First-principles data

With r2SCAN+rVV10, we obtain for a-In17Sn11.2Si8O63.8 (remark: a learned potential made the glass) a vibrational entropy at 300 K of 2.38 k_B per atom and a zero-point energy of 73.3 meV/atom.
With r2SCAN+rVV10, we obtain for a-Hf3.3Te30O66.7 (remark: a learned potential made the glass) a vibrational entropy at 300 K of 2.89 k_B per atom and a zero-point energy of 61.8 meV/atom.